| formula | space group | method | result |
|---|---|---|---|
| Al2CeGdO6 | Imm2, orthorhombic | r²SCAN+U shifted to the HSE06 gap | refractive index along the a axis at 589 nm 1.98; refractive index along the b axis at 589 nm 1.97; index of refraction along c at a wavelength of 589 nm 2.00 |
| Cu2NbNdO8Sr2 | I4/mcm, tetragonal | r²SCAN shifted to the HSE06 gap | refractive index at 589 nm (E ⊥ c) 2.49; index of refraction along c at a wavelength of 589 nm 2.14 |
| Ac4O4Se4Ti | C2/m, monoclinic | r²SCAN shifted to the HSE06 gap | principal index of refraction at λ = 589 nm with vibration direction 5° from c 2.36; index of refraction at 589 nm approximately perpendicular to the bc-plane 2.45; refractive index along the b axis at 589 nm 3.09 |
| C11H12Cl4CuN2 | C2/c, monoclinic | r²SCAN+rVV10 shifted to the HSE06 gap | principal index of refraction at λ = 589 nm with vibration direction 35° from c 1.73; refractive index along the b axis at 589 nm 1.77; index of refraction at 46° to the a-axis for a wavelength of 589 nm 1.90 |
| CsI6PbSc | P312, trigonal | r²SCAN shifted to the HSE06 gap + spin-orbit coupling | refractive index at 589 nm (E ⊥ c) 2.25; index of refraction along c at a wavelength of 589 nm 2.09 |
| C6H18I6N2Pb | P21/c | r²SCAN+rVV10 shifted to the HSE06 gap | principal index of refraction at λ = 589 nm with vibration direction 33° from c 2.05; refractive index along the b axis at 589 nm 2.10; index of refraction at 41° to the a-axis for a wavelength of 589 nm 2.19 |
| Cs5USe5 | C2/m | r²SCAN+rVV10 shifted to the HSE06 gap | index of refraction along c at a wavelength of 589 nm 2.32; index of refraction at 31° to the b-axis for a wavelength of 589 nm 2.73; index of refraction at 39° to the a-axis for a wavelength of 589 nm 2.73 |
| K2Hg2Te2Se | C2/m | r²SCAN+rVV10 shifted to the HSE06 gap | refractive index along the b axis at 589 nm 2.81; index of refraction at 13° to the a-axis for a wavelength of 589 nm 3.03; principal index of refraction at λ = 589 nm with vibration direction 47° from c 3.74 |
| BiCs3S9U2 | P-3m1, trigonal | r²SCAN shifted to the HSE06 gap + spin-orbit coupling | refractive index at 589 nm (E ⊥ c) 3.07; index of refraction along c at a wavelength of 589 nm 3.38 |
| BaO8P2Tc | C2/m, monoclinic | r²SCAN shifted to the HSE06 gap | index of refraction at 35° to the a-axis for a wavelength of 589 nm 1.82; principal index of refraction at λ = 589 nm with vibration direction 38° from c 1.83; index of refraction at 13° to the b-axis for a wavelength of 589 nm 1.84 |
| SrGeSeO6 | P312 | r²SCAN shifted to the HSE06 gap | refractive index at 589 nm (E ⊥ c) 1.84; index of refraction along c at a wavelength of 589 nm 1.80 |
| BaCrF7Mg | P21/c, monoclinic | r²SCAN+U shifted to the HSE06 gap | index of refraction at 32° to the a-axis for a wavelength of 589 nm 1.52; refractive index along the b axis at 589 nm 1.53; principal index of refraction at λ = 589 nm with vibration direction 35° from c 1.53 |
| Fr2PtPo2 | Immm | r²SCAN shifted to the HSE06 gap + spin-orbit coupling | refractive index along the a axis at 589 nm 3.79; refractive index along the b axis at 589 nm 3.23; index of refraction along c at a wavelength of 589 nm 2.52 |
| NaPr2OsO6 | P21/c | r²SCAN shifted to the HSE06 gap | principal index of refraction at λ = 589 nm with vibration direction 3° from c 2.17; index of refraction at 589 nm approximately perpendicular to the bc-plane 2.22; refractive index along the b axis at 589 nm 2.28 |
| AuGaTe | P21/c | r²SCAN+rVV10 shifted to the HSE06 gap | refractive index at 589 nm normal to the ab plane 3.97; refractive index along the b axis at 589 nm 5.62; refractive index along the a axis at 589 nm 5.90 |
| CsNi(SCN)3 | P21/c | r²SCAN shifted to the HSE06 gap | refractive index along the b axis at 589 nm 1.79; principal index of refraction at λ = 589 nm with vibration direction 4° from c 1.84; index of refraction at 589 nm approximately perpendicular to the bc-plane 2.10 |
| H6IrKZn | P312, trigonal | r²SCAN shifted to the HSE06 gap | refractive index at 589 nm (E ⊥ c) 2.03; index of refraction along c at a wavelength of 589 nm 1.84 |
| C12H12CoN8 | P21/c | r²SCAN+rVV10 shifted to the HSE06 gap | index of refraction at 9° to the a-axis for a wavelength of 589 nm 1.71; refractive index along the b axis at 589 nm 1.77; 589 nm index of refraction with vibration direction nearly normal to (001) 2.29 |
| Br5Cs2MgRb | Immm, orthorhombic | r²SCAN+rVV10 shifted to the HSE06 gap | refractive index along the a axis at 589 nm 1.72; refractive index along the b axis at 589 nm 1.70; index of refraction along c at a wavelength of 589 nm 1.73 |
| Na2In2B2P4O16(OH)2 | P21/c | r²SCAN shifted to the HSE06 gap | refractive index along the b axis at 589 nm 1.61; refractive index at 589 nm normal to the ab plane 1.62; refractive index along the a axis at 589 nm 1.62 |
| BaK2O7Pu2 | I4/mmm, tetragonal | r²SCAN shifted to the HSE06 gap | refractive index at 589 nm (E ⊥ c) 2.14; index of refraction along c at a wavelength of 589 nm 2.11 |
| RbLuFeS3 | P21/m | r²SCAN+rVV10 shifted to the HSE06 gap | index of refraction at 16° to the b-axis for a wavelength of 589 nm 0.06; index of refraction at 31° to the a-axis for a wavelength of 589 nm 2.08; principal index of refraction at λ = 589 nm with vibration direction 52° from c 2.66 |
| LaNpS4Tl2 | P2/m, monoclinic | r²SCAN+rVV10 shifted to the HSE06 gap | principal index of refraction at λ = 589 nm with vibration direction 8° from c 2.72; refractive index along the b axis at 589 nm 2.85; index of refraction at 589 nm approximately perpendicular to the bc-plane 2.98 |
| niobium oxide trifluoride | P-421m, tetragonal | r²SCAN+rVV10 shifted to the HSE06 gap | refractive index at 589 nm (E ⊥ c) 1.70; index of refraction along c at a wavelength of 589 nm 2.09 |